Computed values

ZnSc₂S₄ thiospinel | HSEsol | volume of the unit cell: 1129 Å³ | number of formula units Z: 8
CdScGaC₂ (P4̄m2, tetragonal) | SevenNet-0 (machine-learned potential) | volume of the unit cell: 75.73 Å³ | number of atoms in the cell: 5